Computed values

Compound, Space group, Functional, Result
Pd₁₂Zn₃In, P4/mmm, DFT-r2SCAN, field gradient Vzz (In) 0.21 ×10²¹ V/m²; field gradient's asymmetry (In) 0.00; quadrupole coupling size (In) 4.00 MHz; highest NQR line (In) 0.666 MHz
C₁₄H₁₀ClN₃O₄, P1̄, r2SCAN+rVV10, field gradient Vzz (Cl) 34.9 ×10²¹ V/m²; field gradient's asymmetry (Cl) 0.11; quadrupole coupling size (Cl) 68.9 MHz; highest NQR line (Cl) 34.5 MHz
C₉H₁₁AlN₂, C2/m, r2SCAN+rVV10, field gradient Vzz (Al) -5.25 ×10²¹ V/m²; field gradient's asymmetry (Al) 0.87; quadrupole coupling size (Al) 18.6 MHz; highest NQR line (Al) 5.03 MHz
RhIrO₄, Cmmm, DFT-r2SCAN, field gradient Vzz (Rh) -3.43 ×10²¹ V/m²
C34H30N4S2, P-1, r2SCAN+rVV10, field gradient Vzz (S) 15.8 ×10²¹ V/m²; field gradient's asymmetry (S) 0.34; quadrupole coupling size (S) 26.5 MHz; highest NQR line (S) 13.5 MHz
Sc5Ni6Al, Immm, DFT-r2SCAN, field gradient Vzz (Al) 0.28 ×10²¹ V/m²; field gradient's asymmetry (Al) 0.61; quadrupole coupling size (Al) 0.994 MHz; highest NQR line (Al) 0.280 MHz
PaBrCl₄, Pnnm, r2SCAN+rVV10, field gradient Vzz (Pa) 51.4 ×10²¹ V/m²; field gradient's asymmetry (Pa) 0.03; field gradient Vzz (Br) 21.6 ×10²¹ V/m²; field gradient's asymmetry (Br) 0.02; quadrupole coupling size (Br) 161 MHz; highest NQR line (Br) 80.4 MHz
Ti₃Fe₂Cu, P4/mmm, DFT-r2SCAN, field gradient Vzz (Fe) 0.06 ×10²¹ V/m²; field gradient's asymmetry (Fe) 0.00; field gradient Vzz (Cu) -1.60 ×10²¹ V/m²; field gradient's asymmetry (Cu) 0.00; quadrupole coupling size (Cu) 8.52 MHz; highest NQR line (Cu) 4.26 MHz
Na₃Ca₂PaO₆, C2/m, DFT-r2SCAN, field gradient Vzz (Ca) 2.36 ×10²¹ V/m²; field gradient's asymmetry (Ca) 0.07; quadrupole coupling size (Ca) 2.33 MHz; highest NQR line (Ca) 0.499 MHz; field gradient Vzz (Pa) 29.8 ×10²¹ V/m²; field gradient's asymmetry (Pa) 0.11
ZrTaAg, P4/nmm, DFT-r2SCAN, field gradient Vzz (Zr) 1.39 ×10²¹ V/m²; field gradient's asymmetry (Zr) 0.00; quadrupole coupling size (Zr) 5.92 MHz; highest NQR line (Zr) 1.78 MHz; field gradient Vzz (Ta) 15.3 ×10²¹ V/m²; field gradient's asymmetry (Ta) 0.00
BaCuIn₂, Cmcm, DFT-r2SCAN, field gradient Vzz (Ba) 9.49 ×10²¹ V/m²; field gradient's asymmetry (Ba) 0.62; quadrupole coupling size (Ba) 54.2 MHz; highest NQR line (Ba) 28.8 MHz; field gradient Vzz (Cu) 1.80 ×10²¹ V/m²; field gradient's asymmetry (Cu) 0.59
Pd₂CuZn₃Ga₃, P6̄2m, DFT-r2SCAN, field gradient Vzz (Pd) -1.10 ×10²¹ V/m²; field gradient's asymmetry (Pd) 0.00; quadrupole coupling size (Pd) 17.5 MHz; highest NQR line (Pd) 5.26 MHz; field gradient Vzz (Cu) 1.76 ×10²¹ V/m²; field gradient's asymmetry (Cu) 0.00
CaLaNi₂P₂, P3̄m1, DFT-r2SCAN, field gradient Vzz (Ca) -1.25 ×10²¹ V/m²; field gradient's asymmetry (Ca) 0.00; quadrupole coupling size (Ca) 1.23 MHz; highest NQR line (Ca) 0.263 MHz; field gradient Vzz (La) -7.60 ×10²¹ V/m²; field gradient's asymmetry (La) 0.00
Ag₂ThBr₆, Pnnm, r2SCAN+rVV10, field gradient Vzz (Ag) -1.42 ×10²¹ V/m²; field gradient's asymmetry (Ag) 0.62; field gradient Vzz (Th) 4.86 ×10²¹ V/m²; field gradient's asymmetry (Th) 0.99; quadrupole coupling size (Th) 366 MHz; highest NQR line (Th) 96.9 MHz
SrLaTe₂, R3̄m, r2SCAN+rVV10, field gradient Vzz (Sr) -0.31 ×10²¹ V/m²; field gradient's asymmetry (Sr) 0.00; quadrupole coupling size (Sr) 2.29 MHz; highest NQR line (Sr) 0.382 MHz; field gradient Vzz (La) -0.36 ×10²¹ V/m²; field gradient's asymmetry (La) 0.00
La₅InSi₂, I4/mcm, DFT-r2SCAN, field gradient Vzz (Si) 2.96 ×10²¹ V/m²; field gradient's asymmetry (Si) 0.13